Within DFT-HSE06, SrZnTeO5 [C2/c] is found to have a conventional cell volume (32 atoms) of 438.0 Å³. Within DFT-r2SCAN, TiCoP [Pnma] is found to have a unit-cell volume of 143.9 Å³, a number of atoms in the cell of 12 and a volume per atom of 11.99 Å³. Within DFT-r2SCAN, Sr₄RhSn₂O₁₀ [P2₁/c] is found to have a volume of the conventional unit cell (Z = 2) of 461.7 Å³. Pb₂SnNbO₆ [P4/mmm] was studied in DFT-r2SCAN, where its volume of the conventional unit cell equals 136.3 Å³ and its number of formula units Z equals 1. Si₇C [Pmm2] was studied in vdW-DF2, where its cell volume (Z = 1) equals 146.8 Å³. B2 AgSc was studied in DFT-r2SCAN, where its conventional cell volume equals 39.91 Å³ and its number of formula units Z equals 1. Pt₄Ge [P3m1] was studied in r2SCAN+rVV10, where its unit cell volume (Z = 1) equals 76.45 Å³ and its volume per atom equals 15.29 Å³. SrMgZnGa₂ [I4̄m2] was studied in DFT-r2SCAN, where its conventional cell volume (10 atoms) equals 219.0 Å³ and its volume per atom equals 21.90 Å³. RbSb₃Se₅ [Pnma] was studied in r2SCAN+rVV10, where its unit cell volume (Z = 4) equals 1104 Å³. Li₃LaI₃Br₃ [P1] was studied in r2SCAN+rVV10, where its unit cell volume (Z = 1) equals 311.8 Å³ and its volume per atom equals 31.18 Å³. Within r2SCAN+rVV10, CoCu2GeAs3 [C2/m] is found to have a unit cell volume of 2201 Å³, a number of formula units Z of 20 and a volume per atom of 15.72 Å³. Within DFT-PBE, MnPt [P4/mmm] is found to have a cell volume V (Z = 1) of 29.23 Å³. Within DFT-r2SCAN, ZrSi₂Ge [I4/mmm] is found to have a unit cell volume (Z = 2) of 133.3 Å³ and a volume per atom of 16.67 Å³. ZrNb₂Si₂C₅ [R3m] was studied in DFT-PBEsol, where its cell volume (hexagonal axes, Z = 3) equals 387.4 Å³. AlNbO4 [Pbcn] was studied in DFT-r2SCAN, where its cell volume V equals 240.8 Å³ and its number of formula units Z equals 4. Within DFT-PBE, Ga₂AlP₃ [I4̄m2] is found to have a cell volume V (12 atoms) of 250.4 Å³.